Calculated properties

Compound	Symmetry	Method	Cell volume (hexagonal axes) [Å³]	Number of formula units Z
HfTi₂Nb₂N₅ (hafnium titanium niobium nitride)	R3̄m, no. 166	PET-MAD-S 1.6 (machine-learned potential)	314.6	3